Simulation summary

According to r2SCAN+U shifted to the HSE06 gap, monoclinic SrLaNiRuO6 [Pc, #7] has a calculated blueshift of the absorption onset from the bandgap of 0.06 eV, a direct optical absorption onset E_onset at 10 μm⁻¹ of 2.97 eV, a coefficient of direct absorption for 589 nm light of 0.00 per μm and a limiting efficiency of a 0.5-micrometre-thick solar cell based on the direct absorption spectrum of 8.3 %.
At the r2SCAN+rVV10 level, melt-quenched amorphous Si0.63Al0.21Y0.1B0.06O0.8N0.68 (remark: a learned potential made the glass) shows a mass density (ρ) of 3.044 g cm⁻³, a Young's modulus of elasticity of 145.786 GPa, an avg. CN of cations of 4.248, an average bond distance of 1.818 angstrom and an energy of formation of -2.135 eV atom⁻¹.
At the PBEsol level, Ta-site W (WTa) (site 4 of 5) in trigonal Ta5NbC3 [P3m1, #156] (1 in 20) shows a N(E) within ~0.4 eV of EF of 0.322 states/eV per atom.
At the r2SCAN with HSE06 band edges level, O-site C (CO) in wolframite-type magnesium molybdate (site 4g at 0.28 0.39 0.06) (remark: further charges may be stable) shows a zero-phonon line energy E_ZPL for capture of a hole by the defect with charge +3 of 2.09 eV, a Franck–Condon relaxation energy on hole trapping by the +3 charge state of 0.96 eV, a mean phonon energy Eph for capture of a hole by the +3 charge state of 72 meV, a lower limit on the Huang–Rhys factor for hole capture by a center of charge +3 of 13.3, a classical barrier height Eb for nonradiative h⁺ capture at q = +3 of 0.34 eV and an emission peak energy for radiative hole capture in charge state +3 of 1.14 eV.
At the r2SCAN+SOC level, tetragonal AgAlSnSe4 [I-4, #82] shows a ni(900 K) of 6.5e+15 cm^-3.
At the LDA level, a neutral F vacancy defect (VF) (5-fold site) in tetragonal Cs2ZnF5 [P4/mmm, #123] (32-atom cell, from the pure elements) shows a formation enthalpy of 0.78 eV.
At the r2SCAN+SOC level, free carriers (electrons) in orthorhombic Zn2TaN3 [Cmc21, #36] shows a maximum power factor divided by relaxation time at 300 K with a Seebeck coefficient magnitude of at least 100 μV/K of 4.2 ×10¹⁰ W/(m K² s) and a maximum power factor divided by relaxation time at 600 K with a Seebeck coefficient magnitude of at least 100 μV/K of 17 ×10¹⁰ W/(m K² s).
At the r2SCAN level, BiVO4 [Pbcn] shows an rms atomic displacement of bismuth per Cartesian direction at 298 K of 0.097 angstrom, an rms atomic displacement of vanadium per Cartesian direction at 298 K of 0.078 angstrom and an rms atomic displacement of oxygen per Cartesian direction at 298 K of 0.104 angstrom.